First-principles data

When PtCd4 [#68] is calculated with DFT-PBEsol, the unit cell volume (Z = 4) is 464.3 Å³.

When Zr3GaC2 [P63/mmc] is calculated with DFT-PBEsol, the unit cell volume is 184.2 Å³ and the number of formula units Z is 2.

We ran DFT-HSE06 on CoRu2Sb [#225] and found that its unit cell volume is 230.6 Å³ and its number of atoms in the cell is 16.

When AcAlGe [#187] is calculated with DFT-r2SCAN, the unit cell volume is 77.46 Å³ and the number of atoms in the cell is 3.

When Sc10Mg2Co7B16 [#191] is calculated with DFT-r2SCAN, the unit cell volume is 402.2 Å³, the number of formula units Z is 1 and the volume per atom is 11.49 Å³.

When RuCo2GeSi2 [#99] is calculated with DFT (LDA) (remark: doubtful), the unit cell volume (Z = 1) is 67.98 Å³.

We ran DFT-r2SCAN on BaAg8 [#87] and found that its unit cell volume (18 atoms) is 419.2 Å³.

We ran MACE-MPA-0 (machine-learned potential) on TaPt [#123] and found that its unit cell volume (2 atoms) is 32.71 Å³ and its volume per atom is 16.36 Å³.

We ran DFT-r2SCAN on Ni2B [I4/mcm] and found that its unit cell volume is 102.3 Å³, its number of atoms in the cell is 12 and its volume per atom is 8.525 Å³.

We ran DFT-PBE on NbMn2 Laves phase and found that its unit cell volume (Z = 4) is 158.0 Å³.

We ran r2SCAN+rVV10 on ZnHfN2 [P3m1] and found that its unit cell volume (4 atoms) is 47.80 Å³ and its volume per atom is 11.95 Å³.

We ran r2SCAN+rVV10 on RhMo2Te4 [#194] and found that its unit cell volume is 341.5 Å³, its number of formula units Z is 2 and its volume per atom is 24.39 Å³.

When TbAgAs2 [#62] is calculated with DFT-r2SCAN, the unit cell volume is 330.6 Å³, the number of atoms in the cell is 16 and the volume per atom is 20.66 Å³.

We ran DFT-HSE06 on LaTi6O12 [#12] and found that its unit cell volume is 877.8 Å³ and its number of formula units Z is 4.

When YIn3O6 [#146] is calculated with DFT-r2SCAN, the unit cell volume (hexagonal axes) is 396.0 Å³, the number of atoms in the cell is 30 and the volume per atom is 13.20 Å³.

When In2O2(CO3) [#8] is calculated with DFT-r2SCAN, the unit cell volume (16 atoms) is 180.3 Å³ and the volume per atom is 11.27 Å³.